Ba3 I2 S4 in C2/c, tellurium incorporated on the iodine sublattice by r2SCAN+rVV10 with HSE06 band edges → (1+/0) defect level above the top of the valence band 0.80 eV, donor ionization energy (1+/0) 2.45 eV, acceptor ionization energy (0/1-) 0.82 eV, (0/1-) defect level below the bottom of the conduction band 2.43 eV
Cu2 Hf1 Se1 Te2 in C2/m, nitrogen incorporated on the selenium sublattice by r2SCAN with HSE06 band edges → acceptor ionization energy (0/1-) 0.02 eV, (0/1-) defect level below the bottom of the conduction band 0.86 eV
Mg1 O4 Se1 in Pnma, magnesium self-interstitial by HSE (remark: further charges may be stable) → (2+/1+) defect level above the top of the valence band 3.34 eV, (2+/1+) defect level below the bottom of the conduction band 2.29 eV, (1+/0) defect level above the top of the valence band 3.64 eV, donor ionization energy (1+/0) 1.99 eV
glassy gallium-oxygen (40 at.% Ga and 60 at.% O), interstitial nitrogen, mean over sites by HSE (remark: this method failed its lab check; a learned potential made the glass) → (1+/1-) defect level above the top of the valence band 2.52 eV, (1+/1-) defect level below the bottom of the conduction band 1.23 eV, (0/2-) defect level above the top of the valence band 2.99 eV, (0/2-) defect level below the bottom of the conduction band 0.76 eV, (1-/3-) defect level above the top of the valence band 2.90 eV, (1-/3-) defect level below the bottom of the conduction band 0.85 eV
O5 V2 in Cmcm, chlorine incorporated on the oxygen sublattice, site 8f at 0 0.04 0.12 by HSE → (1+/0) defect level above the top of the valence band 2.63 eV, donor ionization energy (1+/0) 1.08 eV
As4 Ge1 Na8 in Fd-3m, germanium-on-sodium antisite, site 48f at 0.4 0.12 0.12 by HSE → (1+/0) defect level above the top of the valence band 0.68 eV, donor ionization energy (1+/0) 0.02 eV
h-BN in P63/mmc, magnesium-carbon pair (Mg_{B}–C_{N}) by HSE (remark: C_N–Mg_B(-1) has rearranged away from the named sites; C_N–Mg_B(-2) has rearranged away from the named sites) → (1-/2-) defect level above the top of the valence band 2.67 eV, (1-/2-) defect level below the bottom of the conduction band 2.88 eV
4H-SiC in P63mc, interstitial ruthenium by r2SCAN with HSE06 band edges → (2+/1+) defect level above the top of the valence band 2.20 eV, (2+/1+) defect level below the bottom of the conduction band 0.94 eV, (1+/0) defect level above the top of the valence band 2.22 eV, donor ionization energy (1+/0) 0.92 eV, acceptor ionization energy (0/1-) 2.23 eV, (0/1-) defect level below the bottom of the conduction band 0.91 eV
Nd1 S2 Tl1 in R-3m, nitrogen incorporated on the sulfur sublattice by r2SCAN+rVV10 with HSE06 band edges (remark: 4f levels left out) → acceptor ionization energy (0/1-) 0.01 eV, (0/1-) defect level below the bottom of the conduction band 2.15 eV
ordered Hg0.25Cd0.75Te in P-4m2, interstitial hydrogen by DD-RSH-CAM (remark: further charges may be stable) → (1+/1-) defect level above the top of the valence band 1.35 eV, (1+/1-) defect level below the bottom of the conduction band 0.09 eV
Al2 B2 Ba1 O7 in R32, nickel incorporated on the aluminum sublattice by HSE → (1+/0) defect level above the top of the valence band 0.13 eV, donor ionization energy (1+/0) 6.25 eV, acceptor ionization energy (0/1-) 2.64 eV, (0/1-) defect level below the bottom of the conduction band 3.74 eV
SrCaZnP2 in Cmc21, P vacancy, site 4a at 0 0.42 0.8 by DD-RSH-CAM (remark: further charges may be stable) → (2+/1+) defect level above the top of the valence band 0.36 eV, (2+/1+) defect level below the bottom of the conduction band 0.85 eV